calcium hexafluorosilicate [R-3] was studied in r2SCAN, where its bulk modulus equals 12 GPa, its shear modulus equals 20 GPa and its Young's modulus equals 38 GPa.
Ba2 Ca1 Cl6 [P-62m] was studied in r2SCAN+rVV10, where its bulk modulus equals 44 GPa, its shear modulus equals 20 GPa and its Young's modulus equals 52 GPa.